DFT results

Calculations on RhPtO₄ (Cmmm, No. 65) with SevenNet-0 (machine-learned potential) yield a unit cell volume of 133.5 Å³ and a number of atoms in the cell of 12.